tantalum palladium selenide (Ta₂PdSe₆) (C2/m) by rev-vdW-DF2 → volume of the unit cell (18 atoms) 399.2 Å³, volume per atom 22.18 Å³
barium titanium oxide (Ba₄Ti₃O₁₀) (Cmce) by r²SCAN+rVV10 → cell volume V (68 atoms) 1003 Å³, volume per atom 14.75 Å³
ScGaN2 (P3m1) by PET-OMat-S (machine-learned potential) → cell volume (4 atoms) 52.92 Å³, volume per atom 13.23 Å³
barium silver tin arsenide (Ba₂Ag₂SnAs) (P6̄m2) by DFT-PBEsol → cell volume V (Z = 1) 174.9 Å³
lanthanum copper tin sulfide (LaCuSnS₃) (P2₁/m) by DFT (r2SCAN) → volume of the conventional unit cell 287.4 Å³, number of atoms in the cell 12
rock salt lead selenide (Fm3̄m) by vdW-DF-C09 → cell volume (8 atoms) 232.4 Å³
NaAg3Br3I (P4/mmm) by hybrid DFT (HSE06) → volume of the unit cell (Z = 1) 212.4 Å³
barium strontium gallium oxide (BaSrGa₄O₈) (P3̄1m) by r²SCAN+D4 → cell volume V 202.1 Å³, number of formula units Z 1
CuZn2Ga8 (C2/m) by DFT (r2SCAN) → volume of the unit cell (22 atoms) 386.3 Å³
Sr6Si2NH (P4/m) by DFT (r2SCAN) → unit cell volume (10 atoms) 271.8 Å³, volume per atom 27.18 Å³
intermetallic YPd₂Bi (P4/mmm) by PET-MAD-S 1.6 (machine-learned potential) → cell volume V 84.80 Å³, number of formula units Z 1
intermetallic SrPd₄Ag (F4̄3m) by HISS → unit-cell volume 448.8 Å³, number of atoms in the cell 24, volume per atom 18.70 Å³
intermetallic Ta₂Co (I4/mcm) by SCAN+rVV10 → volume of the conventional unit cell 179.3 Å³, number of atoms in the cell 12
intermetallic KZnBi (P6₃/mmc) by r²SCAN+rVV10 → unit cell volume (6 atoms) 195.6 Å³
intermetallic Pd₃CuSn₄ (P3̄m1) by MACE-MPA-0 (machine-learned potential) → unit-cell volume (Z = 1) 163.9 Å³
intermetallic HfAgSn₂ (P4/mmm) by PET-OMAD-S (machine-learned potential) → volume of the conventional unit cell (4 atoms) 82.50 Å³
niobium nitride (Nb₄N₅) (I4/m) by DFT-PBEsol → cell volume V 198.3 Å³, number of formula units Z 2
Bi₂Sb₂S₃Te₃ (Cm) by DFT-PBEsol → conventional cell volume 576.0 Å³, number of formula units Z 2, volume per atom 28.80 Å³
chalcopyrite cadmium germanium phosphide by r²SCANh → unit cell volume (16 atoms) 357.1 Å³, volume per atom 22.32 Å³
InAsS (P2₁/m) by r²SCAN+rVV10 → cell volume (Z = 2) 130.3 Å³
CoSi₂ (cobalt disilicide) (P4/mmm) by PET-OMat-S (machine-learned potential) → volume of the conventional unit cell (3 atoms) 38.09 Å³
Pb₃Sn₃SeS₅ (Cm) by DFT-PBEsol → cell volume V 615.7 Å³, number of formula units Z 2, volume per atom 25.65 Å³
InGaSeTe (R3m) by PBE+D3(BJ) → unit cell volume (hexagonal axes, 12 atoms) 354.6 Å³
HgC₄F₆ (P1̄) by rev-vdW-DF2 → unit cell volume (11 atoms) 160.8 Å³, volume per atom 14.62 Å³
Rb₄Ge(P₂S₆)₂ (C2/c) by hybrid DFT (HSE06) → cell volume 2534 Å³, number of atoms in the cell 84
Zn4SSe2Te (C222) by DFT (r2SCAN) → volume of the unit cell 1115 Å³, number of atoms in the cell 48
scandium titanium oxide (Sc₂Ti₂O₇) (C2/m) by DFT-PBEsol → unit-cell volume 284.9 Å³, number of atoms in the cell 22, volume per atom 12.95 Å³
Bi2ZrO5 (P21/c) by r²SCAN+rVV10 → unit cell volume 926.7 Å³, number of formula units Z 8, volume per atom 14.48 Å³
sodium magnesium iridium hydride (NaMgIrH₆) (R3̄m) by DFT (r2SCAN) → cell volume (hexagonal axes) 485.5 Å³, number of formula units Z 6
Tl₃(CO₃)F (P6₃/m) by DFT (r2SCAN) → volume of the unit cell (16 atoms) 294.1 Å³
Ta4Nb2MoW5 (I4mm) by PET-OMat-S (machine-learned potential) → volume of the unit cell 409.4 Å³, number of atoms in the cell 24
cobalt bismuth sulfide (CoBiS₄) (C2/m) by r²SCAN+rVV10 → cell volume 240.0 Å³, number of formula units Z 2